Computed values

Crystal & Symmetry & Method & Result \\
\hline
LiCH$_{3}$S & No. 11 & r2SCAN+D4 & closest approach in energy of the top valence band to the next lower band around the VBM 0.00 eV; lowest hole effective mass in any crystal direction 1.09 m_0; maximum eigenvalue of the hole effective-mass tensor 5.41 m_0; splitting between the top two valence bands at the VBM 0.09 eV; hole mass anisotropy ratio m*$_{max}$/m*$_{min}$ in the layer plane 2.9; in-plane m*$_{h}$,min 1.09 m_0 \\
Cu$_{4}$SBr$_{2}$ & No. 4 & r2SCAN+D4 & closest approach in energy of the top valence band to the next lower band around the VBM 0.00 eV; lowest hole effective mass in any crystal direction 1.46 m_0; maximum eigenvalue of the hole effective-mass tensor 5.93 m_0; splitting between the top two valence bands at the VBM 0.12 eV; mean in-plane effective mass of electrons m$_{e}$* 0.31 m_0 \\
AlSiTe3 & P-31m & r2SCAN+D4 & closest approach in energy of the top valence band to the next lower band around the VBM 0.00 eV; lowest hole effective mass in any crystal direction 0.41 m_0; maximum eigenvalue of the hole effective-mass tensor 1.90 m_0; splitting between the top two valence bands at the VBM 0.21 eV; avg. intralayer hole eff. mass 0.41 m_0 \\
Li2BiSeBr3 & P3m1 & r2SCAN+D4 & closest approach in energy of the top valence band to the next lower band around the VBM 0.65 eV; lowest hole effective mass in any crystal direction 1.99 m_0; maximum eigenvalue of the hole effective-mass tensor 7.40 m_0; splitting between the top two valence bands at the VBM 0.90 eV; avg. intralayer hole eff. mass 1.99 m_0 \\
Cu3CdSeI3 & P-3m1 & r2SCAN+D4 & closest approach in energy of the top valence band to the next lower band around the VBM 0.00 eV; lowest hole effective mass in any crystal direction 2.43 m_0; splitting between the top two valence bands at the VBM 0.00 eV; mean in-plane effective mass of electrons m$_{e}$* 0.25 m_0 \\
LiAuI4 & P21/c & r2SCAN+D4 & closest approach in energy of the top valence band to the next lower band around the VBM 0.00 eV; lowest hole effective mass in any crystal direction 1.26 m_0; maximum eigenvalue of the hole effective-mass tensor 4.68 m_0; splitting between the top two valence bands at the VBM 0.13 eV; limited electron DOS mass 1.02 m_0 \\
TlMnIO6 & P312 & r2SCAN+U & closest approach in energy of the top valence band to the next lower band around the VBM 0.32 eV; lowest hole effective mass in any crystal direction 0.34 m_0; maximum eigenvalue of the hole effective-mass tensor 1.51 m_0; splitting between the top two valence bands at the VBM 0.44 eV \\
bismuth bromide & No. 14 & r2SCAN+D4 & closest approach in energy of the top valence band to the next lower band around the VBM 0.00 eV; lowest hole effective mass in any crystal direction 2.45 m_0; maximum eigenvalue of the hole effective-mass tensor 12.13 m_0; splitting between the top two valence bands at the VBM 0.10 eV; mean effective mass m* of the heavier charge carrier 3.54 m_0; electron–hole mass asymmetry (larger mean mass divided by smaller) 5.02 \\
LiI$_{3}$ & No. 5 & r2SCAN+D4 & closest approach in energy of the top valence band to the next lower band around the VBM 0.21 eV; lowest hole effective mass in any crystal direction 0.79 m_0; maximum eigenvalue of the hole effective-mass tensor 18.97 m_0; splitting between the top two valence bands at the VBM 0.40 eV; limited electron DOS mass 0.82 m_0 \\
Hg4As2ICl & Pmma & r2SCAN+D4 & closest approach in energy of the top valence band to the next lower band around the VBM 0.00 eV; lowest hole effective mass in any crystal direction 0.16 m_0; maximum eigenvalue of the hole effective-mass tensor 3.12 m_0; splitting between the top two valence bands at the VBM 0.10 eV; mean effective mass m* of the heavier charge carrier 0.44 m_0 \\